According to r2SCAN, Ba2Ag3InGe4 (space group P-4m2) has a 5p-projected electron count per Ba site in the occupied bands of 6.0, an occupied Ba 5p band center relative to the Fermi level of -13.54 eV, a 4d-projected electron count per Ag site in the occupied bands of 9.8, an occupied Ag 4d band center relative to the Fermi level of -5.06 eV, a 5s-projected electron count per In site in the occupied bands of 1.1 and an occupied In 5s band center relative to the Fermi level of -6.07 eV.
According to r2SCAN, LaMg4Ni2 (space group P4_2/mnm) has a 5d-projected electron count per La site in the occupied bands of 2.9, an occupied La 5d band center relative to the Fermi level of -1.98 eV, a 4f-projected electron count per La site in the occupied bands of 0.2, an occupied La 4f band center relative to the Fermi level of -1.40 eV, a 3d-projected electron count per Ni site in the occupied bands of 9.0 and an occupied Ni 3d band center relative to the Fermi level of -1.71 eV.
At the r2SCAN level, Sc5Pt4In (space group P4/mmm) shows a 3d-projected electron count per Sc site in the occupied bands of 1.8, an occupied Sc 3d band center relative to the Fermi level of -2.85 eV, a 5d-projected electron count per Pt site in the occupied bands of 9.0, an occupied Pt 5d band center relative to the Fermi level of -3.84 eV, a 5s-projected electron count per In site in the occupied bands of 1.2 and an occupied In 5s band center relative to the Fermi level of -5.94 eV.
According to r2SCAN, Heusler Ru2TaGa has a 4p-projected electron count per Ga site in the occupied bands of 2.3 and an occupied Ga 4p band center relative to the Fermi level of -4.48 eV.